DFT results

crystal	symmetry	case	functional	average DOS within approximately ±0.2 eV of the Fermi level [states/eV per atom]
orthorhombic PbGa3Ba4	#25	-	DFT-r2SCAN	0.958
cubic CdPd7	#225	+1.2% biaxial strain parallel to (110)	DFT (LDA)	1.497